Computed values

formula & functional & remark & computed slab band gap [eV] \\
\hline
amorphous SiO₂/largely crystalline HfO₂ with an oxide layer whose cations are 50% Ce and 50% Gd & r2SCAN with HSE06's opening & a learned potential made the glass; 4f levels left out & 2.765 \\